Q: What does r²SCAN give for Sr2CaNpO6 (space group P2_1/c)?
A: The formation energy relative to the convex hull is 0.0 meV/atom, the cohesive energy E_c is 6.01 eV atom⁻¹, the ρ is 6.05 g/cm3 and the formation energy per atom including spin-orbit coupling is -3.337 eV atom⁻¹.

Task: estimate the r2SCANh, of the electrons alone, at long wavelengths result for Zn2Al2S5 (space group P21).
Answer: optical birefringence 0.017 and refraction index 2.160

Task: estimate the r²SCAN result for LaYPd2 (space group Amm2).
Answer: ρλ along the worst axis 21.1 ×10⁻¹⁶ Ω m²

Q: What does r²SCAN give for K3Ag (space group Fm-3m)?
A: The Ag 4d partial density of states at the Fermi level per eV per Ag atom is 0.007.

Q: What does r²SCAN give for Sr3LaRh8 (space group R3m)?
A: The elastic modulus c11 is 182 GPa, the elastic modulus c12 is 95.8 GPa, the elastic modulus c13 is 94.0 GPa, the elastic modulus c33 is 191 GPa, the elastic modulus c44 is 38.7 GPa and the elastic modulus c14 is -5.5 GPa.

Q: What does mBEEF give for Hf3Ge3N8 (space group R-3m)?
A: The calculated E_gap is 1.91 eV.

Q: What does r²SCAN give for BiInO4 (space group P2/c) (remark: without LO-TO splitting)?
A: The highest Γ-point phonon frequency is 666 cm-1.

Task: estimate the r2SCAN+rVV10 result for P4/nmm BiOCl(001) on R-3m Sr2NI(11-20).
Answer: W_sep 0.356 J/m^2, shortest interatomic distance across the interface 3.06 Å and interface dipole potential step ΔV 1.26 eV

Task: estimate the r2SCAN + SOC result for negative charge carriers (e⁻) in Li4Ca(BO3)2 (space group Pnnm).
Answer: largest ratio of power factor to scattering time at room temperature 3.5 ×10¹⁰ W/(m K² s), largest ratio of power factor to scattering time at 600 K 9.7 ×10¹⁰ W/(m K² s) and largest ratio of power factor to scattering time at 900 K 17 ×10¹⁰ W/(m K² s)

Q: What does r2SCAN with HSE06 band edges give for Al vacancy in Ga3AlP4 (space group P-43m) (in the growth that favours it most)?
A: The E_f(q = -3, E_F = E_VBM) is 6.93 eV.

Q: What does r²SCAN give for PtFe2CoNi (space group P4mm) (remark: doubtful: it includes the strain energy of another functional's geometry)?
A: The heat of formation is -0.14 eV atom⁻¹.

Q: What does r²SCAN give for Ba2IrGe2 (space group C2/m)?
A: The bulk modulus B is 38 GPa.